- TiNb3Pd12 [P-3m1, no. 164]: HSE06 hybrid DFT unit cell volume (Z = 1) 241.2 Å³, volume per atom 15.07 Å³
- PH4Cl5 [Cm, no. 8]: r²SCAN+D4 unit cell volume 449.2 Å³, number of atoms in the cell 20, volume per atom 22.46 Å³
- FePO4 [Cc]: DFT (PBE) unit cell volume 428.6 Å³, number of formula units Z 4
- Sn3Ge5 [P-43m, no. 215]: GFN1-xTB (tight binding) unit cell volume 216.8 Å³, number of formula units Z 1
- V2CrCSb [Cmcm, no. 63]: DFT (PBE) unit cell volume (Z = 4) 270.6 Å³
- Na3AgTa2Sb2O12 [R3, no. 146]: DFT (PBE) unit cell volume (hexagonal axes, 60 atoms) 727.3 Å³
- Hf8In4N5 [P-6m2, no. 187]: r2SCAN meta-GGA unit cell volume (17 atoms) 273.4 Å³
- Rb2ZnH4 [I4/mmm, no. 139]: DFT (PBEsol) unit cell volume (14 atoms) 218.7 Å³
- ZnSiPAs [P3m1, no. 156]: PBE+D3 unit cell volume 82.30 Å³, number of formula units Z 1
- Co4SnP [P-6m2]: MACE-MPA-0 (machine-learned potential) unit cell volume 73.51 Å³, number of atoms in the cell 6
- bismuth chloride [P-3, no. 147]: r²SCAN+D4 unit cell volume 219.6 Å³, number of atoms in the cell 8
- Bi6Zn2Te4Se2S5 [P3m1, no. 156]: r²SCAN+rVV10 unit cell volume 534.7 Å³, number of formula units Z 1
- Sr2VO4F [I41/amd, no. 141]: r2SCAN meta-GGA unit cell volume 581.4 Å³, number of formula units Z 4
- NiAs-type nickel antimonide: AM05 unit cell volume 67.75 Å³, number of formula units Z 2, volume per atom 16.94 Å³
- LiHP2O6 [R32, no. 155]: PBE+D3(BJ) unit cell volume (hexagonal axes, 30 atoms) 203.1 Å³
- Gd3CuO6 [R-3, no. 148]: r²SCAN+U unit cell volume (hexagonal axes) 836.4 Å³, number of formula units Z 6
- zirconium silicon selenide [P4/nmm, no. 129]: PET-MAD-S 1.6 (machine-learned potential) unit cell volume 112.6 Å³, number of formula units Z 2, volume per atom 18.77 Å³
- AlPbSb [P-3m1, no. 164]: BLYP unit cell volume (6 atoms) 223.4 Å³
- SrAu5 [P6/mmm]: SCAN unit cell volume 124.6 Å³, number of atoms in the cell 6, volume per atom 20.77 Å³
- Hg3SeTe2 [P-3m1, no. 164]: PET-OMAD-S (machine-learned potential) unit cell volume (6 atoms) 153.6 Å³
- Cs2CuAuBr6 [I4/mmm, no. 139]: r²SCAN+rVV10 unit cell volume 628.2 Å³, number of atoms in the cell 20
- CdIn2GeSb2As2 [Fmm2, no. 42]: DFT-LDA unit cell volume (Z = 4) 924.2 Å³
- Zr2I3Br [Cm, no. 8]: r²SCANh unit cell volume 389.9 Å³, number of atoms in the cell 12
- Sc3NSe3 [P-62m, no. 189]: DFT (PBEsol) unit cell volume 135.7 Å³, number of atoms in the cell 7